DFT results

Compound, Space group, System, Theory, Remark, Result, observed
IrNi4, I4/m, -, PET-OMat-S (machine-learned potential), -, minimum optical phonon frequency ω_min at the Γ point (imaginary modes negative) 164.0 cm-1, -
rock-salt TaC, Fm-3m, -0.5% biaxial strain in the (110) plane, DFT-PBEsol, -, minimum optical phonon frequency ω_min at the Γ point (imaginary modes negative) 563.4 cm-1, -
ordered Cd0.2Hg0.6Zn0.2S, Imm2, P = 2 GPa, Stillinger-Weber (force field), -, minimum optical phonon frequency ω_min at the Γ point (imaginary modes negative) 44.84 cm-1, -
21H-SiC, P3m1, -3% biaxial strain in the (0001) plane, DFT (r2SCAN), -, minimum optical phonon frequency ω_min at the Γ point (imaginary modes negative) 45.82 cm-1; mean high-frequency relative permittivity 6.501; polarization-averaged long-wavelength refractive index 2.550; refractive index difference n_e − n_o 0.081, "unstrained SiC (4H, P63mc): refractive index 2.712; unstrained SiC (phase not stated): electronic permittivity 6.7 (approximate), size of the birefringence 0.043 (single crystal, at 589 nm)"
cadmium cyanamide (CdCN2), R-3m, uniaxially strained by +1.5% along [11-20], DFT (r2SCAN), -, minimum optical phonon frequency ω_min at the Γ point (imaginary modes negative) 187.8 cm-1; mean high-frequency relative permittivity 4.137; polarization-averaged long-wavelength refractive index 2.034, -
ScGaTa2O8, Cm, -, MACE-MPA-0 (machine-learned potential), -, minimum optical phonon frequency ω_min at the Γ point (imaginary modes negative) 72.09 cm-1, -
HfNbV4, F-43m, -, MACE-MPA-0 (machine-learned potential), -, minimum optical phonon frequency ω_min at the Γ point (imaginary modes negative) 113.7 cm-1, -
calcium metavanadate (CaV2O6), C2/m, -, DFT (r2SCAN), -, minimum optical phonon frequency ω_min at the Γ point (imaginary modes negative) 113.1 cm-1; mean high-frequency relative permittivity 3.743; polarization-averaged long-wavelength refractive index 1.935, -
Ti5RuFe4, P4/mmm, -, MACE-MPA-0 (machine-learned potential), -, minimum optical phonon frequency ω_min at the Γ point (imaginary modes negative) 69.75 cm-1, -
Sr2RuAlO6, Fm-3m, +0.5% isotropic strain within the (001) plane, DFT (r2SCAN), not the ground state, minimum optical phonon frequency ω_min at the Γ point (imaginary modes negative) -33.41 cm-1, -
Ga3SbN2, Cmc21, -, DFT (r2SCAN), -, minimum optical phonon frequency ω_min at the Γ point (imaginary modes negative) 85.54 cm-1, -
ordered GaTe0.125Se0.875, P3m1, uniaxially strained by +0.75% along [11-20], PET-MAD-S 1.6+D3(BJ) (machine-learned potential), -, minimum optical phonon frequency ω_min at the Γ point (imaginary modes negative) 12.27 cm-1, -
HfTi2C2, R-3m, -, PET-MAD-S 1.6 (machine-learned potential), -, minimum optical phonon frequency ω_min at the Γ point (imaginary modes negative) 177.7 cm-1, -
SrGa4O7, C2/c, +0.75% uniaxial strain along [010], DFT-PBEsol, -, minimum optical phonon frequency ω_min at the Γ point (imaginary modes negative) 71.41 cm-1; mean high-frequency relative permittivity 3.382; polarization-averaged long-wavelength refractive index 1.839, -
Rb2LuGaBr6, R-3, -, DFT-PBEsol, -, minimum optical phonon frequency ω_min at the Γ point (imaginary modes negative) 13.00 cm-1; mean high-frequency relative permittivity 3.693; polarization-averaged long-wavelength refractive index 1.922; refractive index difference n_e − n_o -0.037, -
Ti2ZrVGe2, P-4m2, -1.5% biaxial strain in the (001) plane, DFT (r2SCAN), -, minimum optical phonon frequency ω_min at the Γ point (imaginary modes negative) 114.9 cm-1, -
Ga2AlAs3, P3m1, "under biaxial strain of +3.6% in the (0001) plane, other dimensions fixed", hybrid DFT (HSE06), -, minimum optical phonon frequency ω_min at the Γ point (imaginary modes negative) 41.21 cm-1, -
HfTiCSb, P63mc, -, hybrid DFT (HSE06), -, minimum optical phonon frequency ω_min at the Γ point (imaginary modes negative) 69.33 cm-1, -
LaAuSn, P63mc, "under biaxial strain of +2% in the (0001) plane, other dimensions fixed", DFT-PBEsol, -, minimum optical phonon frequency ω_min at the Γ point (imaginary modes negative) 53.73 cm-1, -
MgPd3Au2, P-3m1, -, DFT-PBEsol, -, minimum optical phonon frequency ω_min at the Γ point (imaginary modes negative) 73.66 cm-1, -
VWSb4, Cm, -, PET-OMAD-S (machine-learned potential), -, minimum optical phonon frequency ω_min at the Γ point (imaginary modes negative) 97.72 cm-1, -
Y2CuIn, Fm-3m, -, HISS, -, minimum optical phonon frequency ω_min at the Γ point (imaginary modes negative) 63.67 cm-1, -
AuMg4, I4/mmm, -, optB88-vdW, -, minimum optical phonon frequency ω_min at the Γ point (imaginary modes negative) 84.43 cm-1, -
ZnAl2SnO6, R3, -, r2SCAN+D3(BJ)-ATM, -, minimum optical phonon frequency ω_min at the Γ point (imaginary modes negative) 144.1 cm-1; mean high-frequency relative permittivity 3.686; polarization-averaged long-wavelength refractive index 1.920; refractive index difference n_e − n_o -0.050, -